Simulation summary

DFT (r2SCAN) run on As7Ca5P in Cm, No. 8 finished: hole effective mass mh* harmonically averaged over directions = 0.342 m₀, highest zone-center phonon frequency of the computed cell = 382.2 cm-1, mixing energy relative to Ca5P8 and Ca5As8 in the C2/m structure = -10.79 meV/atom
HISS+SOC run on SSe7W4 in P3m1, No. 156 finished: calculated Eg = 0.00 eV
DFT (r2SCAN) run on AlMgPtRu in F-43m, No. 216 finished: spectral reflectance R(λ) at 450 nm = 46 %, spectral reflectance R(λ) at 550 nm = 55 %, spectral reflectance R(λ) at 633 nm = 54 %, spectral reflectance R(λ) at 650 nm = 53 %
DFT (r2SCAN) run on pseudolyonsite (Cu3O8V2) finished: largest phonon frequency in the Brillouin zone = 932 cm-1, highest LO phonon frequency at Γ = 932 cm-1, DOS-weighted average phonon frequency ωav = 379 cm-1, Debye characteristic temperature from the first moment of the phonon spectrum = 727 K, largest phonon DOS gap = 150 cm-1, vibrational energy at 0 K = 70.5 meV/atom
DFT (r2SCAN) run on Ga2PdSc4Zn in R-3m, No. 166 finished: Sc 3d partial density of states at the Fermi level per eV per Sc atom = 0.65, Pd 4d partial density of states at the Fermi level per eV per Pd atom = 0.21, Zn 3d partial density of states at the Fermi level per eV per Zn atom = 0.009, Ga 4s partial density of states at the Fermi level per eV per Ga atom = 0.013, Ga 4p partial density of states at the Fermi level per eV per Ga atom = 0.15
HSE06 with spin–orbit coupling run on AlGaN2 in Pmc21, No. 26, holes in the valence band finished: Seebeck coefficient (1e+18 cm⁻³ doping, 600 K) = 738 μV/K, Seebeck coefficient (1e+19 cm⁻³ doping, 600 K) = 540 μV/K, Seebeck coefficient (1e+20 cm⁻³ doping, 600 K) = 344 μV/K, Seebeck coefficient (1e+21 cm⁻³ doping, 600 K) = 166 μV/K
HSE06 with spin–orbit coupling run on WMo2Se4S2 in P3m1, holes finished: Seebeck coefficient (1e+18 cm⁻³ doping, 600 K) = 617 μV/K, Seebeck coefficient (1e+19 cm⁻³ doping, 600 K) = 420 μV/K, Seebeck coefficient (1e+20 cm⁻³ doping, 600 K) = 232 μV/K, Seebeck coefficient (1e+21 cm⁻³ doping, 600 K) = 82 μV/K
hybrid DFT (HSE06) run on monoclinic HfO2, C substitutional on O adjacent to a Sr substitutional on Hf (remark: C_O–Sr_Hf(+4) may not be converged) finished: metastable transition level ε(+4/+3) measured from the VBM = 2.90 eV, metastable transition level ε(+4/+3) measured down from the CBM = 2.79 eV
r2SCAN+U+rVV10 run on Cl7Tl3V in Cm, No. 8 finished: distance between the nearest vanadium and chlorine atoms = 2.28 Å, distance between the nearest thallium and chlorine atoms = 2.77 Å
hybrid DFT (HSE06) run on Co2FeGa4 in I4/mmm, No. 139 (remark: doubtful) finished: V/N = 13.4 A^3/atom
DFT (r2SCAN) run on InS4Sc2 in Fd-3m, No. 227 finished: crystal density = 3.49 g cm⁻³, ΔE vs. competing phases = 59 meV/atom, cohesion energy = 4.89 eV/atom, total DOS at the Fermi energy = 0.43 per eV per atom
hybrid DFT (HSE06) run on alpha-AgO3V in C2/c, No. 15 finished: ion-clamped dielectric constant = 4.32, index of refraction (n) = 2.08, birefringence δ = 0.176, electronic zero-frequency reflectivity R(0) = 0.123, electronic polarizability volume = 9.05 Å³ per formula unit
DFT (r2SCAN) run on Co5Ir4Ni in P-6m2, No. 187 (remark: doubtful: it includes the strain energy of another functional's geometry) finished: formation enthalpy = 0.08 eV/atom
DFT (r2SCAN) run on O2SrZn in R-3m, No. 166, (10-10) biaxial strain, ε = -2% (remark: without LO-TO splitting) finished: top zone-centre optical mode = 792 cm-1
DFT (r2SCAN) run on AuNb2Ti5 in I4/mmm, No. 139 finished: average Bader charge of Ti = 0.77 e, average Bader charge of Nb = -0.81 e, average Bader charge of Au = -2.24 e
DFT (r2SCAN) run on LiO4OsRb3 in C2/c, No. 15 finished: E_hull = 0.0 meV/atom, cohesion energy = 4.13 eV/atom, crystal density = 5.25 g cm⁻³, ΔEf with SOC = -1.543 eV/atom
DFT (r2SCAN) run on BaSnSr in Pnma, No. 62, temp. 600 K finished: median mean free path of heat carriers = 7.9 nm, median phonon group velocity (heat-carrying modes) = 1.5 km s⁻¹, median phonon lifetime (heat-carrying modes) = 4.7 ps
DFT (r2SCAN) run on anti-NiAs-type BRh finished: modulus of rigidity = 114 GPa, Young's modulus (Y) = 302 GPa, Poisson ratio (ν) = 0.33, crystal density = 9.35 g cm⁻³, incompressibility K = 292 GPa, universal anisotropy = 0.93
r2SCAN with HSE06 band edges run on FePS in P21/c, No. 14, O substitutional on S, under the most favorable growth conditions for the defect (remark: further charges may be stable) finished: energy of defect formation with the Fermi level at the gap centre = 2.40 eV
r2SCAN+rVV10 run on C7H7NO6Zn in C2/c, No. 15 finished: χ (monolayer) = 2.61 eV, geometric thickness of one layer (without vdW radii) = 5.21 Å, interlayer distance in the bulk crystal = 3.38 Å, minimum interlayer atom–atom distance = 1.70 Å
HSE06 with spin–orbit coupling run on InxGa1−xSb (x = 0.125)/In0.5Al0.5As0.4375Sb0.5625 heterostructure, strained to InP0.75Sb0.25 (001) finished: conduction band offset Ec(In0.5Al0.5As0.4375Sb0.5625) − Ec(In0.125Ga0.875Sb) = 0.040 eV, valence band offset Ev(In0.125Ga0.875Sb) − Ev(In0.5Al0.5As0.4375Sb0.5625) = 0.492 eV, calculated Eg(In0.125Ga0.875Sb) = 0.488 eV, calculated Eg(In0.5Al0.5As0.4375Sb0.5625) = 1.019 eV
MACE-MPA-0 (machine-learned potential) run on Ba10LaSr in I4/mmm, No. 139 finished: minimum optical phonon frequency ω_min at the Γ point (imaginary modes negative) = 29.83 cm-1
r2SCAN+rVV10 run on CsYbSe2 in P63/mmc finished: real relative permittivity (n² − k²) at 633 nm = 4.1, imaginary part of the dielectric function at 633 nm = 0.61
hybrid DFT (HSE06) run on Br36HfMg6Pd5 in P321, No. 150 finished: calculated Eg = 2.08 eV